Simulation summary

According to Boltzmann equation in r2SCAN+U, KLiV2Si4O12 (space group C2/m) (temperature: 300) (remark: without scattering by spins) has a Tr(κ_ph)/3 at room temperature from the phonon Boltzmann equation at the r2SCAN+U level of 8.23 W m⁻¹ K⁻¹, a smallest principal value of the r2SCAN+U lattice thermal conductivity tensor at room temperature of 1.10 W m⁻¹ K⁻¹ and a ratio of the largest to the smallest principal lattice thermal conductivity at room temperature in r2SCAN with a Hubbard U correction of 11.3.